{"compound": "h-scandium nitride", "space_group": "P63/mmc", "method": "LDA", "VRH shear modulus G [GPa]": 73.35, "Young's modulus E in the Hill approximation [GPa]": 194.1, "Poisson's ratio from the Hill-averaged bulk and shear moduli": 0.323}
{"compound": "YNiSb", "space_group": "F-43m", "method": "PET-OMAD-S (machine-learned potential)", "VRH shear modulus G [GPa]": 58.02, "Young's modulus E in the Hill approximation [GPa]": 145.0, "C11 [GPa]": 196.9, "C12 [GPa]": 46.30, "C44 [GPa]": 48.69, "Poisson's ratio from the Hill-averaged bulk and shear moduli": 0.250}